| Crystal | Symmetry | Case | Functional | Lattice thermal conductivity along c at 300 K by the Boltzmann equation in HSE06 [W/(m K)] |
|---|---|---|---|---|
| KV4O10F | Cmc21 | temperature: 300 | DFT-HSE06 | 1.61 |
| Ag2BeSiO4 | Pc | temperature: 300 | DFT-HSE06 | 2.44 |
| chalcopyrite CdSiAs2 | - | temperature: 300 | DFT-HSE06 | 7.83 |